DFT results

| Compound | Symmetry | Theory | Result |
|---|---|---|---|
| inverse spinel Mg2SnO4 | Imma | rigid-ion Morse (force field) | volume of the unit cell 325.7 Å³; number of atoms in the cell 28 |
| thorium nickel hydride ThNi2H6 | P6/mmm | DFT-r2SCAN | volume of the unit cell 71.73 Å³; number of formula units Z 1 |
| CaIrO3 | Cmcm | DFT-PBE | volume of the unit cell 231.8 Å³; number of atoms in the cell 20 |
| RbScF2BrCl | I4/mmm | DFT-r2SCAN | volume of the unit cell (24 atoms) 583.7 Å³ |
| Cd3Hg2Se4Te | Cm | DFT-r2SCAN | volume of the unit cell 605.5 Å³; number of formula units Z 2 |
| tungsten molybdenum nitride W2MoN3 | P-6m2 | SevenNet-l3i5 (machine-learned potential) | volume of the unit cell 62.38 Å³; number of formula units Z 1 |
| sodium lithium chloride NaLiCl2 | P4/mmm | PET-OMat-S (machine-learned potential) | volume of the unit cell 81.60 Å³; number of formula units Z 1; volume per atom 20.40 Å³ |
| Cd3Hg3S3TeSe2 | P31m | DFT-PBEsol | volume of the unit cell 333.2 Å³; number of formula units Z 1 |